Computed values

1. GaCrS3 (Pnma): r²SCAN elastic constant (C44) 23.4 GPa, elastic constant (C55) 35.0 GPa, elastic constant (C66) 22.9 GPa
2. SrMn(PO4)2 (C2/m, monoclinic): r2SCAN+U elastic constant (C11) 134 GPa, elastic constant (C12) 59.6 GPa, elastic constant (C13) 27.7 GPa, elastic constant (C22) 260 GPa, elastic constant (C23) 63.1 GPa, elastic constant (C33) 135 GPa
3. Cu3TiTe2Se2 (Cmm2): r²SCAN elastic constant (C11) 63.1 GPa, elastic constant (C12) 26.2 GPa, elastic constant (C13) 17.1 GPa, elastic constant (C22) 37.9 GPa, elastic constant (C23) 20.7 GPa, elastic constant (C33) 60.8 GPa
4. Au2AgSb (Pmmm, orthorhombic): r²SCAN elastic constant (C11) 125 GPa, elastic constant (C12) 76.7 GPa, elastic constant (C13) 60.5 GPa, elastic constant (C22) 129 GPa, elastic constant (C23) 116 GPa, elastic constant (C33) 138 GPa